Calculated properties

Formula, Space group, Theory, Result
IrAmH6, "R-3m, #166", r²SCAN, energy above hull (E_hull) 3 meV per atom; cohesion energy 3.33 eV atom⁻¹; DOS at the Fermi level 0.40 per eV per atom; bare linear specific-heat coefficient γb 7.52 mJ/(mol K²); density 10.42 g/cc; formation energy per atom including spin-orbit coupling -0.412 eV atom⁻¹
InGeAsS, "P3m1, #156", r2SCAN+rVV10, Cv(50 K) 31.6 J/(mol K); Cv(100 K) 59.2 J/(mol K); Cv(200 K) 84.8 J/(mol K); Cv(298 K) 92.4 J/(mol K); Cv(600 K) 98.0 J/(mol K); Cv(1000 K) 99.2 J/(mol K)